Computed values

Compound  Symmetry  Method  Remark  Result
PtZn2Si  P63/mmc  DFT (PBEsol)  -  cell volume V 119.2 Å³; number of atoms in the cell 8
Mg2Ga2S5  P-3m1  r²SCAN+D3(BJ)  -  cell volume V (9 atoms) 177.9 Å³; volume per atom 19.76 Å³
Li2TaBiO6  R3, no. 146  r²SCAN+rVV10  -  cell volume V (hexagonal axes) 325.9 Å³; number of formula units Z 3; volume per atom 10.87 Å³
MnSe  Cmcm  PET-OMat-S (machine-learned potential)  not the ground state  cell volume V (8 atoms) 153.0 Å³
Ge3Si3N8  Pm, no. 6  DFT (PBEsol)  -  cell volume V 161.4 Å³; number of formula units Z 1
LuSbI6  C2, no. 5  SevenNet-0+D3(BJ) (machine-learned potential)  -  cell volume V 645.9 Å³; number of atoms in the cell 16; volume per atom 40.37 Å³
Co3RuNi4  P4/mmm  r2SCAN meta-GGA  -  cell volume V 88.88 Å³; number of formula units Z 1; volume per atom 11.11 Å³
thallium gallium telluride  I4/mcm, no. 140  PET-OMAD-S (machine-learned potential)  -  cell volume V (16 atoms) 470.7 Å³
TaAu2  I4/mmm  r2SCAN meta-GGA  -  cell volume V (6 atoms) 104.5 Å³
K2NaBi  F-43m, no. 216  DFT (PBEsol)  -  cell volume V (Z = 4) 549.4 Å³; volume per atom 34.34 Å³
ScH2F  P4/mmm, no. 123  PET-MAD-S 1.6 (machine-learned potential)  -  cell volume V 61.05 Å³; number of atoms in the cell 4; volume per atom 15.26 Å³
Ga2NSb  P-4m2, no. 115  PET-OMat-S (machine-learned potential)  -  cell volume V 76.86 Å³; number of atoms in the cell 4
ZrTi3Ge2  I4mm  optB88-vdW  -  cell volume V 209.1 Å³; number of atoms in the cell 12
Sc17RuTaMo2O36  P1, no. 1  r2SCAN meta-GGA  -  cell volume V (Z = 1) 640.1 Å³
Mn2FeCo  P4/mmm, no. 123  optB88-vdW  -  cell volume V 45.35 Å³; number of formula units Z 1
UCo2Ge2  C2/m  r2SCAN meta-GGA  -  cell volume V (Z = 4) 314.0 Å³